Computed values

[r2SCAN+SOC] Co3Ni2Rh2 (C2/m): magnetic hardness parameter = 0.39, bound on the energy product = 281 kJ/m³, spin magnetisation = 1.28 T
[r2SCAN+SOC] Fe5MgRh6 (Immm): magnetic hardness parameter = 0.30, spin magnetisation = 1.61 T